DFT results

Calculations on La4Sn2I3 in P-3m1 with r2SCAN meta-GGA yield a twice the first moment of the Eliashberg function α²F(ω) of 34.9 meV² and a logarithmic average phonon frequency ω_log in r2SCAN of 9.2 meV.